{"formula": "YbMgO2", "sg": "R-3m", "xc": "DFT (LDA)", "V/N [A^3/atom]": 11.1}
{"formula": "AlMoCl6", "sg": "P2/c, no. 13", "xc": "r2SCAN+rVV10", "V/N [A^3/atom]": 22.7}
{"formula": "W2IrPt", "sg": "Pmm2, no. 25", "xc": "SevenNet-l3i5 (machine-learned potential)", "V/N [A^3/atom]": 15.4}
{"formula": "Li2TiWO6", "sg": "R3, no. 146", "xc": "hybrid DFT (HSE06)", "V/N [A^3/atom]": 10.5}